crystal	space group	system	functional	result
triclinic MgV5O10	P1	-	r²SCAN+U	density-of-states mass of conduction electrons 4.1 m0; 300 K effective density of conduction-band states NC 2e+20 per cm³; energy separation to the next conduction band of the same spin 0.17 eV; energy separation to the opposite-spin conduction band minimum 0.80 eV; hole eff. mass 2.3 m0; hole density-of-states effective mass 2.8 m0
alpha-TiNBr	Pmmn	evaluated at temperature T = 600 K	r²SCAN+rVV10	κph 4.7 W/mK; lattice contribution to thermal conductivity in the isotopically pure limit 4.7 W/mK; lattice thermal conductivity at a grain size of 100 nm 3.7 W/mK; thermal diffusivity due to phonons 2.2 mm²/s; isochoric volumetric heat capacity 2.13 MJ/(m³ K); heat-capacity-weighted anharmonic phonon linewidth as a percentage of frequency 4.7
monoclinic Hg2P3Cl	C2/c	-	r²SCAN+SOC	intrinsic carrier concentration at 900 K 1.8e+16 per cm³
CoSb2O6	P42/mnm	-	r²SCANh	E_form -1.59 eV per atom
low-temperature monoclinic BaBiO3	P2_1/c	conduction-band electrons	HSE06+SOC	thermopower S with 1e+18 carriers/cm³ at 300 K -337 uV/K; thermopower S with 1e+19 carriers/cm³ at 300 K -170 uV/K; thermopower S with 1e+20 carriers/cm³ at 300 K -72 uV/K
monoclinic Cs2SnSe3	C2/m	evaluated at temperature T = 300 K	r²SCAN+rVV10	κL along a 0.26 W/mK; phonon thermal conductivity along b 0.47 W/mK; lattice thermal conductivity κl in the c direction 0.26 W/mK
monoclinic Th(AsO4)F	C2/m	evaluated at temperature T = 300 K	r²SCAN	frequency at 50% cumulative lattice thermal conductivity for 100 nm grains 54 cm^-1
CrSnF4	C2/c	-	r²SCAN+U	μ_Cr 3.13 μ_B